Simulation summary

formula  symmetry  case  theory  remark  result
BiRuTaO<sub>7</sub>  P-1, #2  -  r²SCAN+rVV10  -  ρ 7.40 g/cc; atomisation energy per atom 5.53 eV/atom
Sr<sub>3</sub>WO<sub>6</sub> (tristrontium tungstate)  R-3, #148  Cl dopant on an O site, at (0.03, 0.18, 0.41), Wyckoff 18f  r²SCAN with HSE06 band edges  further charges may be stable  zero-phonon transition energy for hole capture by the q = 0 defect 3.63 eV; lattice reorganization energy λ (h⁺ capture, initial q = 0) 1.05 eV; mean energy of the phonons coupled to hole capture by a centre of charge 0 73 meV; lower bound to the Huang-Rhys S factor for hole capture at a centre in charge state 0 14.3; classical barrier for nonradiative hole capture in charge state 0 1.60 eV; emission maximum assuming radiative hole capture by a center of charge 0 2.58 eV
Ta<sub>2</sub>Ni<sub>3</sub>  P4/nmm, #129  (100) slab, slab thickness = 9.4 Å  DFT (PBEsol)  -  vacuum work function 4.30 eV
FrZnBP<sub>2</sub>O<sub>8</sub>  P-1, #2  -  DFT (r2SCAN)  -  average QTAIM atomic volume of Fr 42.5 Å3; average QTAIM atomic volume of Zn 10.8 Å3; average QTAIM atomic volume of B 1.1 Å3; average QTAIM atomic volume of P 2.8 Å3; average QTAIM atomic volume of O 16.3 Å3
PoAl<sub>2</sub>S<sub>4</sub>  I4/m, #87  -  DFT (PBEsol)  -  reciprocal of the direction-averaged inverse hole effective mass 0.770 mₑ; modulus of rigidity (Hill average) 21.62 GPa; Hill-averaged Young's modulus 48.68 GPa; elastic constant C<sub>11</sub> 50.36 GPa; elastic constant C<sub>12</sub> -11.39 GPa; elastic constant C<sub>13</sub> 11.07 GPa
AgPS<sub>3</sub>  C2/m, #12  CB electrons  HSE06 + spin-orbit coupling  -  Seebeck coefficient at 900 K and a carrier concentration of 1e+18 cm⁻³ -701 μV/K; Seebeck coefficient at 900 K and a carrier concentration of 1e+19 cm⁻³ -503 μV/K; Seebeck coefficient at 900 K and a carrier concentration of 1e+20 cm⁻³ -308 μV/K; Seebeck coefficient at 900 K and a carrier concentration of 1e+21 cm⁻³ -135 μV/K
La<sub>2</sub>GeRuO<sub>8</sub>  C2, #5  -  DFT (r2SCAN)  -  calculated minimum vertical gap between the valence and conduction bands 0.74 eV
NaYbS<sub>2</sub>  R-3m, #166  (10-11) slab, a half-occupied layer of Na termination above S  DFT (r2SCAN)  -  surface energy σ 0.76 J m⁻²
LaY2In3  P4/mmm  (110) surface, 10.6 Å film  DFT (PBEsol)  -  vacuum work function 3.31 eV
Zr<sub>3</sub>In  P6<sub>3</sub>/mmc, #194  -  AM05  -  formation energy -0.27 eV/atom
VWS4  Pmma  -  DFT (r2SCAN)  -  N(E) within ~0.4 eV of E<sub>F</sub> 0.447 states/eV per atom
Sc3Zn4Si2  P-62m  -  OFR2  -  N(E) within ~0.2 eV of E<sub>F</sub> 0.354 states/eV per atom